Simulation summary

According to r²SCAN+rVV10, Sn₂CaP₂ (space group R3̄m) has a unit-cell volume (hexagonal axes, 15 atoms) of 363.3 Å³. According to EAM (force field), C15 TiCo2 (space group Fd-3m) has a unit-cell volume (Z = 8) of 314.6 Å³ and a volume per atom of 13.11 Å³.